{"compound": "orthorhombic MnRuAl", "space_group": "Cmmm", "method": "r²SCAN", "lowest Drude plasma frequency in any crystal direction [eV]": 2.59, "maximum directional plasma frequency ωp,max [eV]": 4.05, "rms group velocity of electrons at the Fermi energy [10⁵ m/s]": 3.42, "ρλ [10⁻¹⁶ Ω m²]": 19.2, "best-axis resistivity scaling figure of merit ρ0 × λ [10⁻¹⁶ Ω m²]": 12.1, "worst-axis ρλ product [10⁻¹⁶ Ω m²]": 27.0}